Calculated properties

Compound	Symmetry	Theory	Result
Al2 P3 Rb3	P21/m	r2SCAN+rVV10	unit cell volume (16 atoms) 430.7 Å³
potassium silanide (KSiH3)	Pnma	r2SCAN+rVV10	unit cell volume 306.2 Å³; number of formula units Z 4; volume per atom 15.31 Å³
Ga4 V1	Im-3m	MACE-MPA-0 (machine-learned potential)	unit cell volume (10 atoms) 190.8 Å³
Li2 Sn1 Sr1 Te4	I-42m	r2SCAN+rVV10	unit cell volume 506.1 Å³; number of formula units Z 2; volume per atom 31.63 Å³
C2 Co1 Ir1 Ni4 Zn2	I4/mmm	PBEsol	unit cell volume 214.6 Å³; number of formula units Z 2
magnesium tetraboride (MgB4)	Pnma	r2SCAN+rVV10	unit cell volume 177.2 Å³; number of atoms in the cell 20
As1 Cd1 Sc1 Se1	R3m	r²SCAN	unit cell volume (hexagonal axes) 342.3 Å³; number of atoms in the cell 12
Au1 Br1 Cl3 Na5	Cm	PET-MAD-S 1.6 (machine-learned potential)	unit cell volume 472.7 Å³; number of atoms in the cell 20
B2 Co1 Re1	Amm2	HSEsol	unit cell volume 69.37 Å³; number of formula units Z 2
strontium germanate (SrGeO3)	P212121	r²SCAN	unit cell volume 299.8 Å³; number of atoms in the cell 20
chalcopyrite silver gallium sulfide	-	WC	unit cell volume 340.3 Å³; number of formula units Z 4; volume per atom 21.27 Å³
TiCoSi4	Amm2	PBEsol	unit cell volume 152.8 Å³; number of formula units Z 2; volume per atom 12.74 Å³
Al2 Au1 Zn3	R-3m	r²SCAN	unit cell volume (hexagonal axes) 287.3 Å³; number of atoms in the cell 18
Al1 Co8 Ta3	R3m	PBE	unit cell volume (hexagonal axes, Z = 3) 448.7 Å³
Bi2 O1 S2	P4/nmm	vdW-DF3-opt2	unit cell volume (10 atoms) 219.0 Å³; volume per atom 21.90 Å³
Li2 Nb2 O7 Pb1	I4/mmm	r²SCAN	unit cell volume 284.1 Å³; number of formula units Z 2; volume per atom 11.84 Å³